Computed values

K2MgSb in Cmcm by r²SCAN -> unit cell volume (Z = 4) 604.8 Å³
monoclinic CuPb3Se2Te2 in Pm by PBEsol -> cell volume V 233.3 Å³, number of atoms in the cell 8, volume per atom 29.17 Å³